According to r²SCAN+rVV10, rhombohedral CrSiSe3 (#148) has a maximum phonon frequency of 578 cm^-1, an average phonon frequency of 211 cm^-1, a first-moment Debye temperature of 405 K, a largest phonon band gap of 134 cm^-1, a vibrational zero-point energy of 39.3 meV atom⁻¹ and an isochoric specific heat capacity (298 K) of 0.354 kJ/(kg K).